Simulation summary

| Compound | Functional | Remark | Result | lab value |
|---|---|---|---|---|
| film of Ag2SeO4 (011) on LaYO3 (100) | r2SCAN+rVV10 with HSE06 band edges | - | VBO (Ag2SeO4 relative to LaYO3) -0.35 eV; CBO (Ag2SeO4 relative to LaYO3) -4.67 eV | - |
| film of GaAs (110) on MgSiAs2 (110), coincidence cell 2 | r2SCAN+rVV10 with dielectric-dependent hybrid r2SCAN band edges | this method missed its lab check | VBO (GaAs relative to MgSiAs2) 0.61 eV; CBO (GaAs relative to MgSiAs2) -0.01 eV | - |
| film of SrGeTeO6 (11-20) on PrAlO3 (10-11) | r2SCAN+rVV10 with HSE06 band edges | 4f levels left out | VBO (SrGeTeO6 relative to PrAlO3) -2.36 eV; CBO (SrGeTeO6 relative to PrAlO3) -2.55 eV | - |
| film of t-ZrO2 (100) on FeAs2 (010) | r2SCAN+rVV10 with HSE06 band edges | - | VBO (ZrO2 relative to FeAs2) -3.26 eV; CBO (ZrO2 relative to FeAs2) 1.11 eV | - |
| I41/a HfGeO4(001) on P2/c ZnWO4(010) | r2SCAN+rVV10 with HSE06 band edges | - | VBO (HfGeO4 relative to ZnWO4) 0.103 eV; CBO (HfGeO4 relative to ZnWO4) 2.00 eV | - |
| film of tetragonal GeO2 (110) on LaLuO3 (001) | r2SCAN+rVV10 with HSE06 band edges | - | VBO (GeO2 relative to LaLuO3) -0.77 eV; CBO (GeO2 relative to LaLuO3) -3.58 eV | - |
| film of Lu2O3 (100) on Zr3GeO8 (001) | r2SCAN+rVV10 with HSE06 band edges | - | VBO (Lu2O3 relative to Zr3GeO8) 0.804 eV; CBO (Lu2O3 relative to Zr3GeO8) 0.805 eV | - |
| film of PtS2 (0001) on InF3 (0001) | r2SCAN+rVV10 with HSE06 band edges | - | VBO (PtS2 relative to InF3) 5.08 eV; CBO (PtS2 relative to InF3) -0.16 eV | - |
| film of AgAlTe2 (110) on CdZnTe2 (112) [zincblende (110)], coincidence cell 2 | HSE06 | not checked against measurements | VBO (AgAlTe2 relative to CdZnTe2) -0.03 eV; CBO (AgAlTe2 relative to CdZnTe2) 0.40 eV | - |
| film of TiS3 (001) on SiC (110) (F-43m) | r2SCAN+rVV10 with HSE06 band edges | - | VBO (TiS3 relative to SiC) 0.91 eV; CBO (TiS3 relative to SiC) -0.23 eV | - |
| film of CaF2 (110) on SiS2 (010) | r2SCAN+rVV10 with HSE06 band edges | - | VBO (CaF2 relative to SiS2) -2.05 eV; CBO (CaF2 relative to SiS2) 3.57 eV | - |
| film of AgTaF6 (001) on Sc2O3 (100) | r2SCAN+rVV10 with HSE06 band edges | - | VBO (AgTaF6 relative to Sc2O3) -0.72 eV; CBO (AgTaF6 relative to Sc2O3) -1.21 eV | - |
| film of LiF (100) on Rb2PtS2 (011) | r2SCAN+rVV10 with HSE06 band edges | - | VBO (LiF relative to Rb2PtS2) -5.73 eV; CBO (LiF relative to Rb2PtS2) 3.71 eV | - |
| Fm-3m MgS(100) on R-3m KErTe2(11-20) | r2SCAN+rVV10 with HSE06 band edges | 4f levels left out | VBO (MgS relative to KErTe2) -1.67 eV; CBO (MgS relative to KErTe2) 0.52 eV | - |
| film of CdSnP2 (100) on InGaAs2 (001) [zincblende (100)], coincidence cell 3 | r2SCAN+rVV10 | not checked against measurements | VBO (CdSnP2 relative to InGaAs2) -0.33 eV; CBO (CdSnP2 relative to InGaAs2) 0.27 eV | - |
| film of MgRh2O4 (100) on Ba2In2O5 (100) | r2SCAN+rVV10 with HSE06 band edges | - | VBO (MgRh2O4 relative to Ba2In2O5) 1.28 eV; CBO (MgRh2O4 relative to Ba2In2O5) 2.22 eV | - |
| film of CuGaSe2 (110) on AlAs (110) | r2SCAN+rVV10 with HSE06 band edges | - | VBO (CuGaSe2 relative to AlAs) 0.199 eV; CBO (CuGaSe2 relative to AlAs) -0.417 eV | - |
| Fm-3m LuN(100) on Fm-3m MnSe(100) | r2SCAN+rVV10 with HSE06 band edges | - | VBO (LuN relative to MnSe) -0.22 eV; CBO (LuN relative to MnSe) -1.35 eV | - |
| film of RbSmS2 (11-20) on YCuS2 (001) | r2SCAN+rVV10 with HSE06 band edges | 4f levels left out | VBO (RbSmS2 relative to YCuS2) -0.07 eV; CBO (RbSmS2 relative to YCuS2) 0.37 eV | - |
| film of Sr4As2O (001) on GaAs (100) | r2SCAN+rVV10 with HSE06 band edges | - | VBO (Sr4As2O relative to GaAs) -0.720 eV; CBO (Sr4As2O relative to GaAs) -0.278 eV | - |
| film of MgSe2 (100) on CaTe (100) | r2SCAN+rVV10 with HSE06 band edges | - | VBO (MgSe2 relative to CaTe) -0.37 eV; CBO (MgSe2 relative to CaTe) 0.27 eV | - |
| film of InGaN2 (100) [wurtzite (11-20)] on ZnO (11-20), coincidence cell 2 | r2SCAN+rVV10 with HSE06 band edges | - | VBO (InGaN2 relative to ZnO) 1.01 eV; CBO (InGaN2 relative to ZnO) 0.0812 eV | - |
| film of polar orthorhombic ZrO2 (100) on BaS3 (001) | r2SCAN+rVV10 with HSE06 band edges | - | VBO (ZrO2 relative to BaS3) -1.37 eV; CBO (ZrO2 relative to BaS3) 1.68 eV | - |
| film of LaNbO4 (22-1) on TlInSe2 (100) | r2SCAN+rVV10 with HSE06 band edges | - | VBO (LaNbO4 relative to TlInSe2) -2.71 eV; CBO (LaNbO4 relative to TlInSe2) 1.60 eV | - |
| film of TiO2 (101) (I41/amd) on trigonal La2O3 (0001) | r2SCAN+rVV10 with HSE06 band edges | - | VBO (TiO2 relative to La2O3) -0.59 eV; CBO (TiO2 relative to La2O3) -2.27 eV | - |
| film of Bi2Se3O10 (100) on Cu2ZnSnS4 (001) | r2SCAN+rVV10 with HSE06 band edges | - | VBO (Bi2Se3O10 relative to Cu2ZnSnS4) -3.54 eV; CBO (Bi2Se3O10 relative to Cu2ZnSnS4) -0.175 eV | - |
| film of CuInSe2 (103) on AgAlSe2 (103), coincidence cell 2 | r2SCAN+rVV10 with dielectric-dependent hybrid r2SCAN band edges | not checked against measurements | VBO (CuInSe2 relative to AgAlSe2) 0.92 eV; CBO (CuInSe2 relative to AgAlSe2) -1.08 eV | - |
| film of NaCl (100) on Rb2Se3 (010) | r2SCAN+rVV10 with HSE06 band edges | - | VBO (NaCl relative to Rb2Se3) -3.11 eV; CBO (NaCl relative to Rb2Se3) 2.03 eV | - |
| film of NaCl (100) on LaOF (100), coincidence cell 2 | r2SCAN+rVV10 with HSE06 band edges | - | VBO (NaCl relative to LaOF) -0.563 eV; CBO (NaCl relative to LaOF) -0.271 eV | - |
| Pnnm CaCl2(110) on Fd-3m Si(100) | r2SCAN+rVV10 with HSE06 band edges | - | VBO (CaCl2 relative to Si) -3.64 eV; CBO (CaCl2 relative to Si) 2.28 eV | - |
| film of NaYS2 (10-14) on LaCuOS (001) | r2SCAN+rVV10 with HSE06 band edges | - | VBO (NaYS2 relative to LaCuOS) -1.29 eV; CBO (NaYS2 relative to LaCuOS) -0.96 eV | - |
| film of Te (10-10) on cubic CdS (100) | r2SCAN+rVV10 with HSE06 band edges | - | VBO (Te relative to CdS) 1.05 eV; CBO (Te relative to CdS) -0.65 eV | Te on CdS: Schottky barrier for electrons 1.1 eV (evaporated film, blocking contact) |